Simulation summary

r2SCAN with HSE06 band edges predicts that substitutional nitrogen on the germanium site in orthorhombic Ba<sub>2</sub>Ge (Pnma) (remark: further charges may be stable) has a transition level above valence band (+1/0) of 0.31 eV and a transition level below conduction band (+1/0) of 0.00 eV.
PET-MAD-S 1.6 (machine-learned potential) predicts that tetragonal Ba<sub>2</sub>Al (I4/mmm) has a shear modulus (Hill average) of 8.22 GPa, a Young's modulus (Hill average) of 19.74 GPa, an elastic constant C11 of 36.27 GPa, an elastic constant C12 of 6.20 GPa, an elastic constant C13 of 8.02 GPa and an elastic constant C33 of 8.08 GPa.
r2SCAN predicts that orthorhombic ScCo<sub>2</sub>SiC (Cmcm) has a quadrupole coupling size (Co) of 44.6 MHz, a highest NQR line (Co) of 9.49 MHz, a field gradient Vzz (Si) of 2.92 ×10²¹ V/m², a field gradient's asymmetry (Si) of 0.20, a field gradient Vzz (C) of -2.95 ×10²¹ V/m² and a field gradient's asymmetry (C) of 0.57.
r2SCAN predicts that PaNiAg4 (Pmmn) (remark: the magnetic order is undecided) has a magnetic moment of 0.04 μB per atom.